{"formula": "La2RuZnC", "sg": "P4/mmm", "xc": "DFT (r2SCAN)", "unscreened plasma energy of free electrons [eV]": 3.86, "least unscreened plasma energy over polarisations [eV]": 3.76, "plasmonic quality −ε1/ε2 at 633 nm": 0.32, "sunlight absorbed by an opaque piece [%]": 43, "daylight through a 10 nm film [%]": 30}
{"formula": "Ba2AuIn7", "sg": "P-4m2", "xc": "DFT (r2SCAN)", "unscreened plasma energy of free electrons [eV]": 4.32, "least unscreened plasma energy over polarisations [eV]": 2.96, "lowest plasmon [eV]": 10.40, "plasmonic quality −ε1/ε2 at 633 nm": 0.20, "sunlight absorbed by an opaque piece [%]": 38, "daylight through a 10 nm film [%]": 21}
{"formula": "Zr6SnBi", "sg": "Pm-3", "xc": "DFT (r2SCAN)", "unscreened plasma energy of free electrons [eV]": 3.73, "lowest plasmon [eV]": 17.03, "plasmonic quality −ε1/ε2 at 633 nm": 0.18, "sunlight absorbed by an opaque piece [%]": 40, "daylight through a 10 nm film [%]": 29, "mean interband ε2 from 800 to 2500 nm": 40}
{"formula": "Mg4Cu2Ga3", "sg": "C2/m", "xc": "DFT (r2SCAN)", "unscreened plasma energy of free electrons [eV]": 5.85, "least unscreened plasma energy over polarisations [eV]": 5.14, "lowest plasmon [eV]": 13.44, "plasmonic quality −ε1/ε2 at 633 nm": 0.42, "sunlight absorbed by an opaque piece [%]": 28, "daylight through a 10 nm film [%]": 16}
{"formula": "SrCu5As3", "sg": "Cmcm", "xc": "DFT (r2SCAN)", "unscreened plasma energy of free electrons [eV]": 3.47, "least unscreened plasma energy over polarisations [eV]": 2.25, "lowest plasmon [eV]": 15.45, "sunlight absorbed by an opaque piece [%]": 52, "daylight through a 10 nm film [%]": 36, "width of hyperbolic range [eV]": 0.00}
{"formula": "Ba3Pd4Al2", "sg": "C2/m", "xc": "DFT (r2SCAN)", "unscreened plasma energy of free electrons [eV]": 3.15, "least unscreened plasma energy over polarisations [eV]": 2.04, "lowest plasmon [eV]": 7.06, "plasmonic quality −ε1/ε2 at 633 nm": 0.50, "sunlight absorbed by an opaque piece [%]": 42, "daylight through a 10 nm film [%]": 43}
{"formula": "La2ScZrP4", "sg": "P2/m", "xc": "DFT (r2SCAN)", "unscreened plasma energy of free electrons [eV]": 3.74, "least unscreened plasma energy over polarisations [eV]": 3.66, "lowest plasmon [eV]": 0.95, "width of clear window above plasmon [eV]": 0.09, "sunlight absorbed by an opaque piece [%]": 61, "daylight through a 10 nm film [%]": 35}
{"formula": "VAlB", "sg": "Cmcm", "xc": "DFT (r2SCAN)", "unscreened plasma energy of free electrons [eV]": 3.98, "least unscreened plasma energy over polarisations [eV]": 1.88, "lowest plasmon [eV]": 20.99, "sunlight absorbed by an opaque piece [%]": 49, "daylight through a 10 nm film [%]": 19, "width of hyperbolic range [eV]": 0.40}